{"formula": "Bi3Ag4Ba2Sb", "sg": "P-4m2, no. 115", "xc": "r²SCAN+rVV10", "ħω_p (intraband, unscreened) [eV]": 3.96, "minimum unscreened plasma energy over polarizations [eV]": 1.88, "lowest plasmon frequency [eV]": 10.77, "α_s (opaque sample) [%]": 50, "visible light transmission (VLT) through a 10 nm film [%]": 29, "spectral width of the hyperbolic regime [eV]": 0.36}